Computed values

TiPt2Al in P4/mmm, -3% biaxial strain in the (001) plane, other dimensions held by GGA-PBEsol -> N(E) within ~0.2 eV of EF 0.523 states/eV per atom, ⟨vF⟩ 4.359 10⁵ m/s, strain energy 39.03 meV atom⁻¹, mean in-plane normal stress in the tension-positive convention -15.67 GPa
gamma''-Ni3Nb in I4/mmm, -1% [001] uniaxial strain by r²SCAN -> N(E) within ~0.2 eV of EF 0.399 states/eV per atom, ⟨vF⟩ 4.207 10⁵ m/s, strain energy 0.823 meV atom⁻¹, uniaxial stress (tension positive) -2.128 GPa
calcium aluminum antimonide CaAlSb in I4/mmm by GGA-PBEsol -> N(E) within ~0.2 eV of EF 0.471 states/eV per atom, c11 62.68 GPa, c12 60.09 GPa, c13 21.37 GPa, c33 89.70 GPa, c44 17.77 GPa
ordered Ga1.5Al0.5NSb in Cmm2, same cell size and shape as Ga3AlN2As2 by revTPSS -> N(E) within ~0.2 eV of EF 0.321 states/eV per atom
L12 Pt3In in Pm-3m, +1.6% uniaxial strain along [110] by r²SCAN -> N(E) within ~0.2 eV of EF 0.723 states/eV per atom, ⟨vF⟩ 4.144 10⁵ m/s, strain energy 2.319 meV atom⁻¹, uniaxial stress (tension positive) 2.724 GPa
Y2Co4Si3P in P4mm, +2% uniaxial strain along [110] by GGA-PBEsol -> N(E) within ~0.2 eV of EF 0.636 states/eV per atom, degree of spin polarisation around EF 14.54 %, highest spin moment of any atom 0.393 Bohr magnetons, strain energy 3.544 meV atom⁻¹, uniaxial stress (tension positive) 4.143 GPa
ordered Hf0.5Zr0.5Ge in Pmc2_1, (010) facet, 5.3 Å thin film by rev-vdW-DF2 -> N(E) within ~0.2 eV of EF 1.161 states/eV per atom
hafnium aluminum oxide Hf2AlO in P6_3/mmc by WC -> N(E) within ~0.2 eV of EF 0.539 states/eV per atom, VRH shear modulus G 88.82 GPa, E_VRH 224.6 GPa, c11 272.6 GPa, c12 79.85 GPa, c13 122.3 GPa
Pd4Au4Ag intermetallic in I4/mmm by HSE -> N(E) within ~0.2 eV of EF 0.283 states/eV per atom
zirconium tantalum silicide Zr5TaSi4 in P4/m by BEEF-vdW -> N(E) within ~0.2 eV of EF 0.638 states/eV per atom
aluminum boride AlB2 in P6/mmm by r2SCAN+D3(BJ)-ATM -> N(E) within ~0.2 eV of EF 0.115 states/eV per atom
Sr3GeO in Pm-3m, same cell size and shape as Ca3GeO by GGA-PBEsol -> N(E) within ~0.2 eV of EF 0.041 states/eV per atom
Ti in P6/mmm by SCAN+rVV10 -> N(E) within ~0.2 eV of EF 0.869 states/eV per atom, ⟨vF⟩ 2.201 10⁵ m/s
titanium vanadium tungsten nitride Ti2VWN2 in P4mm by r²SCAN -> N(E) within ~0.2 eV of EF 0.603 states/eV per atom, intraband plasma frequency ωp (isotropic average) 4.421 eV, basal-plane Drude plasma energy ħω_p 5.263 eV, c-axis Drude plasma frequency 1.797 eV, direction-averaged ρλ 10.38 10⁻¹⁶ Ω m², (ρλ)_ab 7.635 10⁻¹⁶ Ω m²
ZrTe in P-6m2, +1.5% uniaxial strain along [11-20] by N12-SX -> N(E) within ~0.2 eV of EF 0.079 states/eV per atom, strain energy 1.712 meV atom⁻¹, uniaxial stress (tension positive) 1.466 GPa
ordered LaCuGe0.5Si0.5 in P4mm by GGA-PBEsol -> N(E) within ~0.2 eV of EF 0.643 states/eV per atom, VRH shear modulus G 35.85 GPa, E_VRH 91.07 GPa, c11 121.3 GPa, c12 25.73 GPa, c13 48.43 GPa
Cu5In in C2/m, +3% biaxial strain in the (001) plane by mTASK -> N(E) within ~0.2 eV of EF 0.281 states/eV per atom
W8NbMo intermetallic in P-1, under biaxial strain of -3% in the (001) plane by GGA-PBEsol -> N(E) within ~0.2 eV of EF 0.451 states/eV per atom, strain energy 51.12 meV atom⁻¹, mean in-plane normal stress in the tension-positive convention -17.92 GPa
PtTiSe2Te2 in P3m1, +3% [1-100] uniaxial strain by optB88-vdW -> N(E) within ~0.2 eV of EF 0.446 states/eV per atom
Ti3Mo2Al intermetallic in P4/mmm, P = 12 GPa by optB88-vdW -> N(E) within ~0.2 eV of EF 1.024 states/eV per atom
MgIrGa in I4mm by PBEsol+SOC -> N(E) within ~0.2 eV of EF 0.378 states/eV per atom
MnPd2Ga intermetallic in Fm-3m by GGA-PBEsol -> N(E) within ~0.2 eV of EF 0.486 states/eV per atom, ⟨vF⟩ 6.291 10⁵ m/s, degree of spin polarisation around EF -20.02 %, highest spin moment of any atom 3.797 Bohr magnetons
scandium indium nitride Sc2InN in P6_3/mmc by LAK -> N(E) within ~0.2 eV of EF 0.506 states/eV per atom
hafnium niobium antimonide Hf2NbSb in P4/mmm by LDA -> N(E) within ~0.2 eV of EF 0.642 states/eV per atom, ⟨vF⟩ 4.181 10⁵ m/s